According to r2SCAN with HSE06 band edges, nitrogen at the oxygen position (NO) in tetragonal bismuth oxide in No. 114 (4d site at (0, 0.5, 0.4)) has a (3+/2+) triple donor level above the valence band of 0.78 eV and a (3+/2+) triple donor level below the conduction band of 1.90 eV.